Simulation summary

formula, space group, theory, result
SrMo₃(BO₃)₄, P1, r2SCAN+U, minimum B–O interatomic distance 1.34 Å; minimum Mo–O interatomic distance 1.99 Å; minimum Sr–O interatomic distance 2.47 Å
Sr₃CdPtO₆, R-3c, r2SCAN, minimum Pt–O interatomic distance 2.04 Å; minimum Cd–O interatomic distance 2.34 Å; minimum Sr–O interatomic distance 2.54 Å
Li₂PbTeO₆, R3, r2SCAN, minimum Te–O interatomic distance 1.92 Å; minimum Li–O interatomic distance 1.96 Å; minimum Pb–O interatomic distance 2.13 Å
Sr2Pd2Bi, C2/c, r2SCAN+rVV10, minimum Pd–Pd interatomic distance 2.74 Å; minimum Pd–Bi interatomic distance 2.83 Å; minimum Sr–Pd interatomic distance 3.12 Å
CeGdO₂S, P3m1, r2SCAN, minimum Gd–O interatomic distance 2.30 Å; minimum Ce–O interatomic distance 2.36 Å; minimum Gd–S interatomic distance 2.94 Å
Ti₂PtIn, P4/mmm, r2SCAN, minimum Pt–In interatomic distance 2.87 Å; minimum Ti–Ti interatomic distance 2.87 Å
Cd₃(C₄O₄)₂(OH)₂, C2/m, r2SCAN+rVV10, minimum H–O interatomic distance 0.97 Å; minimum C–O interatomic distance 1.24 Å; minimum Cd–O interatomic distance 2.19 Å
Na₂Ag₂HfTe₄, C2/m, r2SCAN+rVV10, minimum Ag–Te interatomic distance 2.76 Å; minimum Hf–Te interatomic distance 2.93 Å; minimum Na–Te interatomic distance 3.16 Å